Calculated properties

r2SCAN+U gives cubic La4Mn6O19 (I23, No. 197) a modulus of rigidity of 75.8 GPa, a modulus of elasticity of 195 GPa, a Poisson's ratio ν of 0.28, a mass per unit volume of 5.83 g/cm^3, a bulk modulus of elasticity of 150 GPa and a universal elastic anisotropy (AU) of 0.09.

r²SCAN predicts that K2CaSc2Te5 (R3m) has a modulus of rigidity of 20 GPa and a modulus of elasticity of 49 GPa.

r2SCAN+rVV10 predicts that cubic As3Ca3La (P2_13, No. 198) has a modulus of rigidity of 32.6 GPa, a modulus of elasticity of 81.3 GPa, a Poisson's ratio ν of 0.24, a mass per unit volume of 4.40 g/cm^3, a bulk modulus of elasticity of 53.1 GPa and a universal elastic anisotropy (AU) of 0.27.

r²SCAN predicts that cubic H6Mn2Y (F-43m, No. 216) has a modulus of rigidity of 57.1 GPa and a modulus of elasticity of 143 GPa.

r²SCAN predicts that hexagonal Ni2SbTe (P-6m2, No. 187) has a modulus of rigidity of 48 GPa and a modulus of elasticity of 126 GPa.

r2SCAN+rVV10 gives La3Ag3Bi4 (I-43d) a modulus of rigidity of 36 GPa and a modulus of elasticity of 91 GPa.

r²SCAN gives trigonal BaCaIn2Sn2 (P-3m1, No. 164) a modulus of rigidity of 23.9 GPa, a modulus of elasticity of 59.1 GPa, a Poisson's ratio ν of 0.23, a mass per unit volume of 5.50 g/cm^3, a bulk modulus of elasticity of 35.1 GPa and a universal elastic anisotropy (AU) of 0.82.

r²SCAN gives monoclinic Mg11PdY (C2/m, No. 12) a modulus of rigidity of 28.5 GPa, a modulus of elasticity of 71.1 GPa, a Poisson's ratio ν of 0.25, a mass per unit volume of 2.67 g/cm^3, a bulk modulus of elasticity of 47.0 GPa and a universal elastic anisotropy (AU) of 0.45.